First-principles data

DFT (PBEsol) gives wurtzite zinc telluride (No. 186) a cell volume (Z = 2) of 111.8 Å³.
r2SCAN meta-GGA predicts that InLa₂O (No. 63) has a cell volume of 386.1 Å³ and a number of formula units Z of 4.
DFT (PBEsol) predicts that BiSnPd₂Au₂ (No. 63) has a cell volume of 466.9 Å³ and a number of formula units Z of 4.
r2SCAN meta-GGA gives Hf₂₀Zn₁₉N₄₀ (No. 8) a cell volume of 1928 Å³ and a number of atoms in the cell of 158.
r2SCAN meta-GGA predicts that Rb2NaBiF6 (Fm-3m) has a cell volume of 725.2 Å³ and a number of formula units Z of 4.
HSE06+D3(BJ) gives iodine monofluoride (No. 63) a cell volume of 228.6 Å³, a number of formula units Z of 4 and a volume per atom of 28.57 Å³.
PET-OMAD-S (machine-learned potential) predicts that Zr3Mo3N4 (R32) has a cell volume (hexagonal axes, Z = 3) of 372.6 Å³.
PET-MAD-S 1.6 (machine-learned potential) gives LiAg2PSe4 (I-4) a cell volume (16 atoms) of 386.4 Å³ and a volume per atom of 24.15 Å³.
PBE0 predicts that zircon-type thulium orthophosphate has a cell volume of 276.2 Å³, a number of atoms in the cell of 24 and a volume per atom of 11.51 Å³.
rev-vdW-DF2 predicts that PbAs₂Te₄ (No. 8) has a cell volume of 418.3 Å³ and a number of atoms in the cell of 14.
r2SCAN+rVV10 predicts that SnLi₂TeO₆ (No. 146) has a cell volume (hexagonal axes) of 306.6 Å³ and a number of atoms in the cell of 30.
DFT-LDA gives LaTi2NiPd (I4mm) a cell volume (Z = 2) of 182.8 Å³.
HSE06 hybrid DFT predicts that Ta3Nb4Mo (Im-3m) has a cell volume of 281.6 Å³ and a number of formula units Z of 2.
r2SCAN meta-GGA gives CaFeOSe (Cmc21) a cell volume (Z = 4) of 300.6 Å³ and a volume per atom of 18.79 Å³.
HSE06 hybrid DFT predicts that Zr₂HfN₄ (No. 63) has a cell volume of 337.1 Å³ and a number of atoms in the cell of 28.
r2SCAN meta-GGA predicts that ZnCuZr₂ (No. 225) has a cell volume (16 atoms) of 286.6 Å³.
DFT (PBE) predicts that Co₂DyAs₂ (No. 154) has a cell volume (15 atoms) of 258.9 Å³.
r2SCAN meta-GGA gives AgSr₂F₇ (No. 14) a cell volume of 569.2 Å³ and a number of atoms in the cell of 40.
r2SCAN meta-GGA gives MnLa₂Si (No. 38) a cell volume (8 atoms) of 220.1 Å³ and a volume per atom of 27.51 Å³.
PET-OMAD-S (machine-learned potential) predicts that Al8P7As (R3m) has a cell volume (hexagonal axes) of 996.1 Å³ and a number of atoms in the cell of 48.
r2SCAN+rVV10 gives Y5GaSe4 (I4/m) a cell volume of 484.2 Å³ and a number of atoms in the cell of 20.
r2SCAN meta-GGA gives Cu2V2O7 (C2/c) a cell volume of 532.0 Å³ and a number of atoms in the cell of 44.
rigid-ion Morse (force field) gives ZrGeO4 (Pmmn) a cell volume (Z = 2) of 131.2 Å³.
DFT (PBEsol) predicts that Hf2Se3 (R-3) has a cell volume (hexagonal axes, 30 atoms) of 658.6 Å³.